monoclinic ordered Sn$_{0.5}$Ge$_{0.5}$Se$_{0.25}$S$_{0.5}$Te$_{0.25}$ (Pm)
functional: LDA
remark: doubtful: it includes the strain energy of another functional's geometry
E$_{mix}$ (ref. Sn$_2$Ge$_2$Se$_3$Te and Sn$_2$Ge$_2$S$_3$Te, both Pm): 3.326 meV/atom